Simulation summary

We ran PBEsol on Ba2CoSe2O6Cl2 (space group Pnnm) (remark: other calculations of this phase find no net moment) and found that its magnetic moment is 3.00 μB/formula unit.

When Ti₅SnTe₂ (space group I4/mcm, #140) is calculated with r²SCAN+rVV10 (remark: the magnetic order is undecided), the magnetic moment is 0.00 μB/formula unit.